Q: What does TM give for AuTa₄C₂As [P6̄m2, #187]?
A: The unit-cell volume is 114.5 Å³ and the number of formula units Z is 1.

Task: estimate the r²SCAN result for PbNiH₆ [R3̄m, #166].
Answer: cell volume V (hexagonal axes, Z = 3) 218.9 Å³

Q: What does PET-OMat-S (machine-learned potential) give for TiTaN₂ [Cmc2₁, #36]?
A: The unit cell volume (Z = 4) is 165.7 Å³.

Task: estimate the r²SCAN result for CuIrWTi [P4mm, #99].
Answer: cell volume 57.94 Å³, number of formula units Z 1 and volume per atom 14.48 Å³